Calculated properties

r²SCAN+U+rVV10 predicts that Rb2MnSnCl6 (Fm-3m, no. 225) has a volume of the unit cell (Z = 4) of 1166 Å³ and a volume per atom of 29.16 Å³. GGA-PBEsol gives Zn3CdGe2Pb2As8 (C2, no. 5) a conventional cell volume of 797.7 Å³, a number of atoms in the cell of 32 and a volume per atom of 24.93 Å³. r²SCAN gives Y3MgAl (Cmcm) a volume of the unit cell of 539.4 Å³ and a number of formula units Z of 4. r²SCAN predicts that HoLu2N3 (P-3m1) has a unit cell volume of 81.66 Å³, a number of formula units Z of 1 and a volume per atom of 13.61 Å³. rev-vdW-DF2 predicts that Sn4SSeTe6 (Pm) has a unit-cell volume (12 atoms) of 354.2 Å³. LDA predicts that beta-quartz-type BeF2 has a unit cell volume of 107.7 Å³ and a number of formula units Z of 3. GGA-PBEsol predicts that Y2HfO5 (C2/c, no. 15) has a cell volume (32 atoms) of 445.7 Å³ and a volume per atom of 13.93 Å³. r²SCAN+rVV10 predicts that podlesnoite (BaCa2(CO3)2F2) has a volume of the conventional unit cell of 674.4 Å³ and a number of formula units Z of 4.